First-principles data

| Compound | Symmetry | Functional | Result |
|---|---|---|---|
| CdHg6S7 | R3m | PET-MAD-S 1.6 (machine-learned potential) | cell volume V (hexagonal axes) 1094 Å³; number of formula units Z 3 |
| Li3MgRh4Zn4 | Cm | r2SCAN+SOC | unit cell volume (Z = 2) 322.0 Å³; volume per atom 13.42 Å³ |
| C12H28Br12Cu6N4Pb | R-3 | r2SCAN+rVV10 | unit cell volume (hexagonal axes, 189 atoms) 2440 Å³; volume per atom 12.91 Å³ |
| InN2Zr3 | P6_3/mmc | DFT-r2SCAN | unit cell volume 187.3 Å³; number of atoms in the cell 12 |